r2SCAN gives TaRuGe [No. 62] a total magnetic moment of 0.00 μB per formula unit.
r2SCAN gives KTa<sub>3</sub>O<sub>5</sub>F<sub>6</sub> [No. 189] a total spin moment per formula unit of 0.00 μB.
r2SCAN+rVV10 gives kröhnkite-type Na<sub>2</sub>Cd(SO<sub>4</sub>)<sub>2</sub>·2H<sub>2</sub>O a total magnetic moment of 0.00 μB/formula unit.
r2SCAN predicts that Sc<sub>2</sub>Co<sub>3</sub>Cu<sub>4</sub> [No. 69] has a magnetic moment of 0.00 μB/formula unit.
PBE predicts that Ta<sub>7</sub>Fe<sub>3</sub>B<sub>8</sub> [No. 191] has a net magnetic moment of 1.6 μB per formula unit.
HSE06 predicts that CsRbNi2Cl6 [P-6m2] (remark: another spin order may be lower) has a total spin moment of 4.0 μB per formula unit.
PBE gives PtIn3 [Cmce] a magnetic moment of 0.00 μB per formula unit.
r2SCAN+D4 predicts that Ga<sub>2</sub>CrTe<sub>3</sub> [No. 160] (remark: the magnetic order is undecided) has a M<sub>tot</sub> per f.u. of 0.00 Bohr magnetons.